Y4Fe7Ge6 [No. 229]
functional: r²SCAN
mean atomic volume: 17 Å³ per atom